Calculations on BiOF (P213) with DD-RSH-CAM with spin-orbit coupling yield an offset of the lowest direct gap above the band gap calculated with DD-RSH-CAM of 0.02 eV.